First-principles data

Task: estimate the DFT (LDA) result for Li6NO5I in F-43m.
Answer: hole conductivity effective mass (directional harmonic mean) 2.519 m₀

Task: estimate the r2SCAN+rVV10 result for Ba<sub>4</sub>P<sub>2</sub>O in I4/mmm.
Answer: G 24.1 GPa, E 61.7 GPa, Poisson's ratio 0.28, ρ<sub>calc</sub> 4.75 g/cc, modulus of hydrostatic compression 46.6 GPa and universal anisotropy 0.48

Task: estimate the r2SCAN+rVV10 result for Na3Ca2EuBiSb2 in Amm2.
Answer: site-resolved magnetic moment (Eu) 6.96 μ_B

Q: What does r2SCAN with HSE06 band edges give for the point defect N<sub>O</sub> in rock-salt BaO (defect formation energy minimized over growth conditions)?
A: The formation energy E<sub>f</sub> of the defect with charge 0 for a Fermi level at the top of the valence band is 1.24 eV and the formation energy E<sub>f</sub> of the defect with charge -1 for a Fermi level at the top of the valence band is 3.44 eV.

Task: estimate the r2SCAN+U result for Ca<sub>2</sub>NiTiO<sub>6</sub> in R-3 (at 300 kelvin).
Answer: median mean free path of heat carriers 1.8 nm, v<sub>median</sub> of heat-carrying phonons 2.8 km s⁻¹ and median lifetime of heat-carrying phonons 0.67 ps

Q: What does DFT (r2SCAN) give for Mg<sub>2</sub>TiRh<sub>4</sub>In in P4/mmm?
A: The average interband ε₂ between 800 and 2500 nm is 31.

Task: estimate the r2SCAN+rVV10 with HSE06 band edges result for GaTe on HfS3 (remark: this method failed a lab check: barrier for holes).
Answer: band offset VBM(HfS<sub>3</sub>) − VBM(GaTe) -0.882 eV

Q: What does DFT (r2SCAN) give for Na3MgP in P-3m1?
A: The ρ<sub>calc</sub> is 1.35 g/cc, the E<sub>compound</sub> − E<sub>competing</sub> phases is 84 meV atom⁻¹, the atomisation energy per atom is 2.04 eV/atom and the electronic density of states at the Fermi level N(E<sub>F</sub>) is 0.24 per eV per atom.

Task: estimate the rev-vdW-DF2 result for the point defect Sb<sub>Te</sub> (site 1 of 3) in a sheet of Pt<sub>4</sub>S<sub>2</sub>Se<sub>3</sub>Te<sub>3</sub> (sublattice concentration 1/6) (remark: doubtful).
Answer: work function Φ 4.44 eV

Q: What does N12 give for ZrTiB4 in P6/mmm (2 + 2 superlattice)?
A: The density of states within about 0.4 eV of the Fermi energy is 0.120 states/eV per atom.

Task: estimate the r2SCAN+U+rVV10 result for NaCaCrCl<sub>6</sub> in P-31c.
Answer: in-plane (ab) electron effective mass 23 m₀ and c-axis electron effective mass 8.4 m₀

Task: estimate the MACE-MPA-0 (machine-learned potential) result for HfTi2Re in Immm.
Answer: frequency of the lowest Γ-point optical mode (negative values denote imaginary frequencies) 110.6 cm^-1